Calculated properties

Calculations on Nb₃TeCl₇ (P3̄m1, No. 164) with HSE06 + spin-orbit coupling (remark: The electrons are so heavy that they may hop rather than move in bands, which the calculation assumes) yield a undoped Seebeck coefficient with scattering by density of states (900 K) of -399 μV/K. With r2SCAN+rVV10, we obtain for the 119Sn nuclear gamma resonance (NGR) spectrum of SnK₂TeSe₂ (P1̄, No. 2) an isomer shift against CaSnO3 or SnO2 (Sn) of 1.64 mm/s, a quadrupole splitting (Sn) of -1.10 mm/s, a field gradient Vzz (Sn) of 11.9 ×10²¹ V/m² and a field gradient's asymmetry (Sn) of 0.85. With HSE, we obtain for CdCa₂SrO₄ (I4/mmm, No. 139) a volume of 14 Å³/atom. Calculations on RhCo₂YB₂ (Cmmm, No. 65) with r²SCAN yield a Neel temperature of 231 K, a mean field temperature of 376 K, a magnon bandwidth of 628 meV and a fastest magnon speed of 100 km/s. With r²SCAN, we obtain for NiFe₃Si (P2₁3, No. 198) a bulk modulus of 185 GPa. With r2SCAN+rVV10, we obtain for amorphous Bi₀.₄₆Al₀.₄Te₀.₁₄Ox (remark: a learned potential made the glass) a harmonic heat capacity (100 K) of 0.152 J/(g K), a harmonic heat capacity (150 K) of 0.212 J/(g K), a harmonic heat capacity (200 K) of 0.260 J/(g K), a harmonic heat capacity (250 K) of 0.296 J/(g K), a harmonic heat capacity (300 K) of 0.323 J/(g K) and a harmonic heat capacity (400 K) of 0.359 J/(g K). With r2SCAN, over all directions, we obtain for ordered Sn₀.₅Ge₀.₅S (Pmn2₁, No. 31) a mean electron effective mass of 0.30 m_e. With r2SCAN+rVV10, we obtain for (NO)F·3HF (R3, No. 146) a formation energy of -1.3 eV/atom. With r²SCAN, we obtain for RuSr₂N₂ (I4/mmm, No. 139) a shear modulus of 39.0 GPa, a Young's modulus of 99.4 GPa, a Poisson ratio of 0.27, a density of 5.26 g/cm³, a hydrostatic bulk modulus of 72.0 GPa and a universal anisotropy index of 0.49. With r²SCAN, we obtain for IrVB₃ (Cmcm, No. 63) a states at Fermi level with spin-orbit coupling of 0.32 per eV per atom and a cohesive energy with spin-orbit coupling of 6.38 eV/atom. With r2SCAN+rVV10, we obtain for TiO₂(101) (I4₁/amd) grown on tetragonal AlInAs₂(100) [zincblende (110)] a work of separation of 0.52 J/m², a shortest distance across of 1.78 Å and an interface dipole of 0.43 eV. Calculations on cubic CoGa(110) grown on monoclinic Pd₇Se₂(001) with r2SCAN+rVV10 yield a work of separation of 2.54 J/m², a shortest distance across of 2.36 Å and a contact potential of 0.06 eV. Calculations on Al₂ZnPd₄Y (R3̄m, No. 166) with r²SCAN yield an interband ε2 (0.5 eV) of 92, an interband ε2 (0.75 eV) of 69, an interband ε2 (1 eV) of 32, an interband ε2 (1.25 eV) of 23, an interband ε2 (1.5 eV) of 18 and an interband ε2 (2 eV) of 8.4. With DD-RSH-CAM, we obtain for an oxygen-site vacancy in CaAlO₄B (Ccc2, No. 37) (site 8d at 0.15 0.37 0.73) (remark: further charges may be stable; From another starting structure this defect rearranged the whole cell, so a lower form exists, its energies are upper limits, and its levels may be wrong) a transition level above valence band (+2/0) of 5.56 eV and a transition level below conduction band (+2/0) of 3.68 eV. With r2SCAN+rVV10, we obtain for Fm-3m Ar(111) on P21/m V2O5(001) a work of separation of 0.12 J/m², a shortest distance across of 3.47 Å and an interface dipole of -0.06 eV. Calculations on Ga₂PdSrGe (Cmcm, No. 63) with r²SCAN yield a unscreened plasma energy of free electrons of 4.51 eV, a least unscreened plasma energy over polarisations of 4.42 eV, a lowest plasmon of 13.37 eV, a plasmonic quality −ε1/ε2 at 633 nm of 0.06, a sunlight absorbed by an opaque piece of 43 % and a daylight through a 10 nm film of 27 %. With HSE06 + spin-orbit coupling, we obtain for n-type carriers in CdBaSbF (P4/nmm, No. 129) a Seebeck coefficient at 600 K (doping 1e+18 per cm³) of -447 μV/K, a Seebeck coefficient at 600 K (doping 1e+19 per cm³) of -255 μV/K and a Seebeck coefficient at 600 K (doping 1e+20 per cm³) of -83 μV/K. Calculations on AuK₂PO₄ (P2₁/m, No. 11) (at 300 K) with r²SCAN yield an isochoric heat capacity of 1.85 MJ/(m³ K). Calculations on Sc₂SeS₂ (Immm, No. 71) with HSE06+D3 yield a calculated band gap of 1.9 eV. With r²SCAN, we obtain for Cu₅Rh (C2/m, No. 12) a permittivity at 633 nm (ε1) of -10 and a permittivity at 633 nm (ε2) of 22. Calculations on hole carriers in InKBr₃ (P3̄, No. 147) with r2SCAN + spin-orbit coupling yield a Seebeck coefficient at 600 K (doping 1e+18 per cm³) of 692 μV/K, a Seebeck coefficient at 600 K (doping 1e+19 per cm³) of 494 μV/K, a Seebeck coefficient at 600 K (doping 1e+20 per cm³) of 296 μV/K and a Seebeck coefficient at 600 K (doping 1e+21 per cm³) of 101 μV/K. Calculations on the 121Sb Mössbauer spectrum of PtRhSbO6 (P-31c) with r²SCAN yield an isomer shift against InSb (Sb) of 6.70 mm/s, a quadrupole coupling (Sb) of -2.54 mm/s, a field gradient Vzz (Sb) of 5.79 ×10²¹ V/m² and a field gradient's asymmetry (Sb) of 0.00. With r2SCAN+rVV10, we obtain for P6222 CrSi2(10-10) on Pn-3m Cu2O(110) a shortest distance across of 1.90 Å. Calculations on MnBPO4(OH)2 (P3221) with r2SCAN+U yield a bulk over shear modulus of 2.09, a longitudinal sound speed of 6.92 km/s, a transverse sound speed of 3.74 km/s, a mean sound speed of 4.18 km/s, a Debye temperature of 583 K and a minimum lattice thermal conductivity of 1.8 W/(m K).